compound; symmetry; case; method; heat of solution of Mn [eV]; heat of solution of Mn at saturation [eV]; change of volume by one atom of Mn [Å³]; binding energy of Mn with a vacancy [eV]
intermetallic Nb3Ga2; No. 127; Mn at infinite dilution; r2SCAN; 0.32; 0.48; -1.7; 0.44